scheelite calcium tungstate by r2SCAN -> static dielectric constant κ 10 [experiment: static permittivity 10 (ceramic, microwave frequency)]
BCNa (space group #194), -3% biaxial strain in the (0001) plane by r²SCAN+D3(BJ)-ATM (remark: doubtful) -> static dielectric constant κ 10
GeO8Zn6 (space group #225) by PBEsol (remark: doubtful) -> static dielectric constant κ 18
barium aluminum niobate (space group #225) by r2SCAN -> static dielectric constant κ 28
Bi2CdTe4 (space group R-3m) by r²SCAN+rVV10 -> static dielectric constant κ 58
HfSnTe4 (space group #36) by r²SCAN and r²SCAN+rVV10 -> static dielectric constant κ 16
AsMgSbSr2 (space group #36) by r²SCAN and r²SCAN+rVV10 -> static dielectric constant κ 14